CuAg3Au4 (I4/mmm) by DFT (r2SCAN) → permittivity at 633 nm (ε1) -13, permittivity at 633 nm (ε2) 2.9
K2NaPuBr6 (P21/c) by r2SCAN+U → other spins edge below the valence band top 1.14 eV, other spins edge above the conduction band bottom 1.71 eV